[r²SCAN, harmonic] niobium nickel silicide NbNiSi (space group #62), element: Ni: r2SCAN ratio of the top to the bottom of the first phonon gap (1 if gapless) = 1.42, zero-point energy (r2SCAN) = 46.5 meV/atom, vib. entropy (298 K, r2SCAN) = 73.2 J/(mol K), r2SCAN Ni-projected mean phonon frequency ⟨ω⟩ = 204 cm⁻¹, r²SCAN average force constant of nickel = 162 N/m, square root of the one-axis MSD of nickel atoms at 0 K calculated with the r²SCAN functional = 0.0399 Å
[r²SCAN, harmonic] tantalum hydride Ta4H3 (space group #220): r2SCAN ratio of the top to the bottom of the first phonon gap (1 if gapless) = 5.58, zero-point energy (r2SCAN) = 120.4 meV/atom, vib. entropy (298 K, r2SCAN) = 147.7 J/(mol K)
[r²SCAN, harmonic] yttrium aluminum oxide YAlO3 (space group #167): r2SCAN ratio of the top to the bottom of the first phonon gap (1 if gapless) = 1, zero-point energy (r2SCAN) = 74.6 meV/atom, vib. entropy (298 K, r2SCAN) = 84.5 J/(mol K)
[r²SCAN+rVV10, harmonic] Au2CuSbTe4 (space group #121), element: Te: r2SCAN ratio of the top to the bottom of the first phonon gap (1 if gapless) = 1.15, zero-point energy (r2SCAN) = 18.5 meV/atom, vib. entropy (298 K, r2SCAN) = 390.4 J/(mol K), r2SCAN Te-projected mean phonon frequency ⟨ω⟩ = 108 cm⁻¹, r²SCAN average force constant of tellurium = 107 N/m, square root of the one-axis MSD of tellurium atoms at 0 K calculated with the r²SCAN functional = 0.0434 Å